Calculated properties

According to a learned potential, quasi-harmonic to first order, at constant pressure, on a structure that the potential relaxed and DFT didn't, Hf3Nb2Ga3H in P63/mcm has a C_p at room temperature (MLIP) of 207.9 J/(mol K).
According to a learned potential, quasi-harmonic to first order, at constant pressure, on a structure that the potential relaxed and DFT didn't, Hg3Pb4 in I-43d has a C_p at room temperature (MLIP) of 182.7 J/(mol K).
At the a learned potential, quasi-harmonic to first order, at constant pressure, on a structure that the potential relaxed and DFT didn't level, Zr5Ir3C in P63/mcm shows a C_p at room temperature (MLIP) of 208.8 J/(mol K).
At the PET-OMat, quasi-harmonic to first order, at constant pressure (on a structure that the potential relaxed and DFT didn't) level, Ni3MnO4 in R-3m shows a C_p at room temperature (MLIP) of 170.4 J/(mol K).
According to a learned potential, quasi-harmonic to first order, at constant pressure, on a structure that the potential relaxed and DFT didn't, MoAl3B8 in Fmmm has a C_p at room temperature (MLIP) of 192 J/(mol K).
According to a learned potential, quasi-harmonic to first order, at constant pressure, on a structure that the potential relaxed and DFT didn't, BaCd4As12 in Im-3 has a C_p at room temperature (MLIP) of 415 J/(mol K).
According to a learned potential, quasi-harmonic to first order, at constant pressure, on a structure that the potential relaxed and DFT didn't, Zr5Bi3P in P63/mcm has a C_p at room temperature (MLIP) of 216.9 J/(mol K).
According to a learned potential, quasi-harmonic to first order, at constant pressure, on a structure that the potential relaxed and DFT didn't, LiFe3PdP12 in R-3 has a C_p at room temperature (MLIP) of 357 J/(mol K).
At the a learned potential, quasi-harmonic to first order, at constant pressure, on a structure that the potential relaxed and DFT didn't level, Rb5I3BrCl in R3m shows a C_p at room temperature (MLIP) of 259 J/(mol K).
According to PET-OMAD, quasi-harmonic to first order, at constant pressure (on a structure that the potential relaxed and DFT didn't), PbCd4HfO8 in P2/m has a C_p at room temperature (MLIP) of 304 J/(mol K).
According to a learned potential, quasi-harmonic to first order, at constant pressure, on a structure that the potential relaxed and DFT didn't, PdGe3P4 in I-42m has a C_p at room temperature (MLIP) of 175.2 J/(mol K).